First-principles data

r²SCAN+rVV10 shifted to the HSE06 gap predicts that monoclinic S6 Sb3 Y1 in P21/m has a theoretical onset–gap separation (E_onset − E_gap) of 0.48 eV, an energy at which direct absorption first reaches 10 per micrometre of 2.62 eV, a direct optical absorption coefficient α at λ = 589 nm of 1.7 per μm and an ideal solar conversion efficiency of a 0.5 micron thick PV cell without phonon-assisted absorption of 19.4 %.